Simulation summary

hexagonal La$_{2}$I$_{3}$Br$_{3}$ (P-6)
functional: DFT-PBEsol
volume of the conventional unit cell: 269.5 Å³
number of atoms in the cell: 8

orthorhombic Sn$_{2}$AuLa$_{5}$ (Pbam)
functional: DFT-PBEsol
volume of the conventional unit cell (16 atoms): 503.1 Å³

trigonal Cd$_{5}$MgTe$_{6}$ (P3m1)
functional: PET-OMAD-S+D3(BJ) (machine-learned potential)
unit cell volume (Z = 1): 393.8 Å³

trigonal AlGa$_{2}$BSb$_{4}$ (P3m1)
functional: DFT (r2SCAN)
volume of the conventional unit cell (Z = 1): 210.2 Å³
volume per atom: 26.27 Å³

cubic PdNa$_{2}$H$_{6}$ (Fm-3m)
functional: DFT (r2SCAN)
unit cell volume (36 atoms): 384.0 Å³

rhombohedral La$_{4}$Ba$_{3}$O$_{9}$ (R3)
functional: SevenNet-l3i5 (machine-learned potential)
unit-cell volume (hexagonal axes, Z = 3): 966.7 Å³

rhombohedral HfLi$_{2}$TeO$_{6}$ (R3)
functional: hybrid DFT (HSE06)
volume of the conventional unit cell (hexagonal axes): 317.4 Å³
number of atoms in the cell: 30

rhombohedral BiAlCd$_{2}$O$_{6}$ (R3)
functional: DFT-PBEsol
unit cell volume (hexagonal axes, 30 atoms): 352.4 Å³

cubic CoUSr$_{2}$O$_{6}$ (Fm-3m)
functional: DFT (r2SCAN)
volume of the conventional unit cell (Z = 4): 549.0 Å³
volume per atom: 13.73 Å³

tetragonal Zn$_{3}$PdBa (I4mm)
functional: DFT-PBEsol
unit cell volume (10 atoms): 206.9 Å³

tetragonal Al$_{2}$ZnTa (I-4m2)
functional: DFT-PBEsol
unit cell volume: 122.8 Å³
number of formula units Z: 2

cubic Au$_{2}$S (Pn-3m)
functional: DFT (r2SCAN)
cell volume: 147.1 Å³
number of atoms in the cell: 6

chalcopyrite CuBS$_{2}$
functional: HSEsol
unit-cell volume (16 atoms): 220.8 Å³

monoclinic Se (C2/m)
functional: DFT-PBE
unit-cell volume: 138.4 Å³
number of atoms in the cell: 6
volume per atom: 23.06 Å³

orthorhombic IrCa$_{2}$Si (Amm2)
functional: DFT (r2SCAN)
conventional cell volume: 193.0 Å³
number of atoms in the cell: 8

orthorhombic CoFe$_{5}$Mn$_{2}$ (Amm2)
functional: MEAM (force field)
cell volume V (Z = 2): 188.5 Å³
volume per atom: 11.78 Å³